| Compound | Symmetry | Case | Method | Result |
|---|---|---|---|---|
| BaZn2Al (11-20) surface | R3m | 4.3 Å thick | HSE06 | calculated electronic band gap 0.00 eV |
| ordered Rb0.25Li0.75AlH | Pm | at the lattice parameters of RbLi3Ga4H4 | PBEsol | average nearest-neighbor distance 1.888 Å; average Al-site bond length (first coordination sphere) 1.713 Å |
| SrSnS3 | Cmcm | - | r2SCAN | conduction-band effective mass 0.20 mₑ |
| BiIn2Te4 | P4/nnc | T/K = 600 | r2SCAN+rVV10 | lattice thermal conductivity along the a axis 0.57 W/(m·K); lattice contribution to the b-axis thermal conductivity 0.57 W/(m·K); κ_lat (c axis) 1.0 W/(m·K) |
| Ba5P2 | C2/c | - | r2SCAN+rVV10 | number of electrons outside the atoms per formula unit 0.07 |
| RbReF8 | P4/nmm | - | r2SCAN shifted to the HSE06 gap | static refractive index n(0) 1.67; ε_inf 2.80; index of refraction at 589 nm 1.70; optical birefringence (λ → ∞) 0.043; birefringence value (Δn) at λ = 589 nm 0.043; Abbe no. 30 |
| IrGaGe | F-43m | at the lattice parameters of CoGaGe | PBEsol | lowest Γ-point phonon frequency excluding acoustic modes (imaginary reported as negative) 240.9 cm-1 |
| Cr2Ni3Pt4 | C2/m | - | r2SCAN | DOS at the Fermi level 0.91 per eV per atom |